| compound | space group | functional | remark | result |
|---|---|---|---|---|
| TiNiSn(110) with a Co2FeAl(110) overlayer | - | r2SCAN+rVV10 | - | minimum interfacial distance 2.44 Å; interfacial dipole energy 0.31 eV |
| Ti7SnO | P3m1 | r²SCAN | - | bulk modulus B_0 135 GPa |
| MoS3SeTa | Cm | MACE-MPA-0 (machine-learned potential) | doubtful: it includes the strain energy of another functional's geometry | formation energy from the elements -0.89 eV per atom |
| Pm-3m RuAl(110) on Fm-3m CoSi2(110) | - | r2SCAN+rVV10 | - | interface separation energy 4.51 J m-2; minimum interfacial distance 2.40 Å; Φ(film) − Φ(substrate) -0.23 eV |
| non-crystalline Zr0.73Mo0.14W0.13 | - | r²SCAN | a learned potential made the glass | mass density ρ_m 8.134 g/cm3; mean coordination number 12.527; mean bond distance 3.126 Å; formation energy per atom 0.164 eV per atom |
| F7MoSr | P21 | r2SCAN+U shifted to the HSE06 gap | - | RI (long-wavelength limit) 1.67; clamped-ion dielectric permittivity ε(∞) 2.80; refractive index at 589 nm 1.71; long-wavelength Δn 0.029; Δn at 589 nm 0.032; photon energy hν at the 1 per micron onset of direct absorption 2.27 eV |
| amorphous Al57Si43 oxide | - | r2SCAN+rVV10 | a learned potential made the glass | mass density ρ_m 2.696 g/cm3; E 101.945 GPa; mean number of nearest neighbours around a cation 4.210; mean bond distance 1.723 Å; formation energy per atom -3.068 eV per atom |
| BaS2SeZr | P4/mmm | r2SCAN+rVV10 | - | mean Bader effective charge Q_B of Ba 1.57 e; mean Bader effective charge Q_B of Zr 2.16 e; mean Bader effective charge Q_B of Se -1.22 e; mean Bader effective charge Q_B of S -1.26 e |